DFT results

| compound | symmetry | case | theory | result |
|---|---|---|---|---|
| HgCd₂MgTe₄ | Amm2 | - | PET-OMat-S+D3(BJ) (machine-learned potential) | lowest Γ-point phonon frequency excluding acoustic modes (imaginary reported as negative) 10.94 cm^-1; average lattice thermal conductivity at 300 K 1.349 W/m-K; directionally averaged lattice thermal conductivity at 300 K without isotope scattering 1.357 W/m-K |
| CsHSe | P21/m | - | r2SCAN | static k value 5.9 |
| YSbS3 | P21/m | 121Sb Mössbauer spectrum | r2SCAN+rVV10 | isomeric shift of Sb referred to InSb -5.94 mm/s; antimony nuclear quadrupole coupling e²Qq 6.97 mm/s; Vzz at the Sb nucleus -15.9 ×10²¹ V/m²; EFG asymmetry parameter η at the Sb site 0.36 |
| CH₆MnN₁₀ | P2₁/c | - | r2SCAN+rVV10 shifted to the HSE06 gap | n (E ∥ b, λ = 589 nm) 1.70; n at 589 nm along the indicatrix axis 46° from the crystallographic c axis 1.96; n(589 nm) at 34° from the a axis 2.15 |